DFT results

| Crystal | Symmetry | System | Theory | Remark | Result | experiment |
|---|---|---|---|---|---|---|
| Ta3WB3 | R3m, rhombohedral | under uniaxial strain of +0.75% in the [0001] direction | r²SCAN | - | N(E) within ~0.2 eV of EF 0.388 states/eV per atom; E(ε) − E(0) 0.607 meV/atom; applied uniaxial stress (σ > 0 for tension) 2.196 GPa | - |
| Ag3Mg2USe6 | C2/m | - | r2SCAN shifted to the HSE06 gap | - | refractive index in the long-wavelength limit 3.03; optical dielectric constant 9.15; refractive index at 589 nm 3.53; static electronic birefringence 0.064; Δn at 589 nm 0.302; optical absorption edge at 1 μm⁻¹ (direct transitions only) 1.61 eV | - |
| Cu2BeSiTe4 | I-42m, tetragonal | tellurium-site vacancy | r2SCAN+rVV10 with HSE06 band edges | - | number of unpaired spins in charge state 0 0.00; number of unpaired spins in charge state -1 1; number of unpaired spins in charge state -2 0.00 | - |
| rock-salt silver monobromide | Fm-3m, cubic | - | revPBE | - | E_form -0.3 eV per atom | formation enthalpy -100.37 kJ/mol (298 K) |
| ordered Mg0.5Cd0.5Te | Pmc2_1, orthorhombic | - | r2SCAN+rVV10 | - | energy above hull (E_hull) 4 meV/atom; E_coh 2.81 eV per atom; density 4.78 g cm⁻³; SOC-corrected formation energy -0.760 eV per atom | - |
| TiSi2 on 3C-SiC(110) | - | - | r2SCAN with HSE06 band edges | this method failed its lab check | Ec − EF at the interface 0.54 eV; EF − Ev at the interface 1.68 eV | - |
| Pd5TlAs | P4/mmm, tetragonal | - | HSE06 | - | calculated fundamental gap including spin–orbit effects 0.00 eV | - |
| Hf2CrAl | P4/mmm | - | r²SCAN | - | interband ε2 at 0.5 eV 22; interband ε2 at 0.75 eV 17; interband ε2 at 1 eV 16; interband ε2 at 1.25 eV 20; interband ε2 at 1.5 eV 22; interband ε2 at 2 eV 25 | - |
| ScSeS | P21 | - | r²SCAN | - | cell volume per atom 21 Å^3/atom | - |
| TlBrO4 | Pnma, orthorhombic | - | r²SCAN | - | m*h,a 1.2 m_0; c-axis hole mass mh,c 1.3 m_0; b-axis hole mass mh,b 8.0 m_0 | - |
| SrCaCo4Ge4 | Cmmm, orthorhombic | - | r²SCAN | - | cell volume per atom 17 Å^3/atom | - |
| TiSi2-type RuAl2 | - | (001) face, outermost layer RuAl2, subsurface RuAl2, from the bulk band edges | HSE06 | - | surface electron affinity 3.5 eV | - |
| TaFe5 | F-43m, cubic | - | r²SCAN | - | Ta local moment -0.66 μ_B | - |
| La2Fe2Si2C | C2/m, monoclinic | - | r²SCAN | - | orbital-resolved DOS at EF for La 5d (eV⁻¹ per La atom) 0.24; orbital-resolved DOS at EF for La 4f (eV⁻¹ per La atom) 0.035; orbital-resolved DOS at EF for Fe 3d (eV⁻¹ per Fe atom) 0.35; orbital-resolved DOS at EF for Si 3p (eV⁻¹ per Si atom) 0.10; orbital-resolved DOS at EF for C 2p (eV⁻¹ per C atom) 0.046 | - |
| ordered Sc2Se0.5S2.5 | C2/m, monoclinic | hydrogen interstitial defect | r2SCAN with HSE06 band edges | - | (0/+1) charge transition level above the VBM 0.97 eV; donor ionization energy (0/+1) 0.02 eV | - |
| Pt2OCl2 | I4_1/amd, tetragonal | - | LAK | - | calculated Eg 1.6 eV | - |
| NiSn(BO3)2 | R-3, rhombohedral | - | r2SCAN+U | - | Ni-projected ⟨ωph⟩ 217 cm-1; Sn-projected ⟨ωph⟩ 209 cm-1; B-projected ⟨ωph⟩ 905 cm-1; O-projected ⟨ωph⟩ 539 cm-1 | - |
| Na9Sn4 | P6_3/mmc, hexagonal | - | r²SCAN | - | free-carrier plasma energy without interband screening 2.78 eV; unscreened plasma energy (minimum over polarisation directions) 1.59 eV; lowest plasmon energy 9.77 eV; solar absorptivity of the opaque material 56 %; daylight transmittance of a 10 nm film 31 %; energy width ΔE of the hyperbolic window 0.02 eV | - |
| AlCrMoO6 | P42nm | at 300 K | r2SCAN+U | - | frequency at 50% cumulative lattice thermal conductivity 99 cm-1; frequency at 90% cumulative lattice thermal conductivity 248 cm-1 | - |
| Ba2LaZn2TaO8 | P4/mmm, tetragonal | - | r2SCAN+SOC | The undoped crystal's own electrons and holes change the coefficient by 10 μV/K or more up to 10¹⁸ per cm³ at 300 K, up to 10¹⁹ at 600 K and up to 10²⁰ at 900 K, and the second set's often at heavier doping and lower temperature too. Those values, of which some even have their sign reversed, hang on the gap, and on giving electrons and holes the same relaxation time. r2SCAN usually makes a gap too narrow. HSE06 gives these bands a gap of 1.27 eV | σa/τ (undoped, 300 K) 0.037 ×10¹⁸ per Ω m s; σa/τ (undoped, 600 K) 0.93 ×10¹⁸ per Ω m s; σa/τ (undoped, 900 K) 3.2 ×10¹⁸ per Ω m s | - |
| Y2RhPtSi4 | Amm2, orthorhombic | - | r²SCAN | - | ⟨q_Bader⟩(Y) 1.74 e; ⟨q_Bader⟩(Rh) -1.74 e; ⟨q_Bader⟩(Pt) -2.35 e; ⟨q_Bader⟩(Si) 0.15 e | - |
| ScGe2TaO8 | I-4m2, tetragonal | - | r²SCAN | - | electric field gradient (EFG) Vzz at scandium nuclei 5.85 ×10²¹ V/m²; ηQ(Sc) 0.00; Sc quadrupolar coupling magnitude 31.1 MHz; highest ν_NQR(Sc) 6.67 MHz; electric field gradient (EFG) Vzz at tantalum nuclei 17.1 ×10²¹ V/m²; ηQ(Ta) 0.00 | - |
| NaVO2F2 | P2_1, monoclinic | oxygen-site nitrogen, Wyckoff position 2a at (0.41, 0.51, 0.86), chemical potentials most favourable to the defect | r2SCAN with HSE06 band edges | further charges may be stable | energy of formation for net charge +1 with the electron chemical potential at the VBM 1.55 eV | - |
| FeNi4 | I4/m, tetragonal | - | r²SCAN | - | orbital-resolved DOS at EF for Fe 3d (eV⁻¹ per Fe atom) 0.66; orbital-resolved DOS at EF for Ni 3d (eV⁻¹ per Ni atom) 0.96 | - |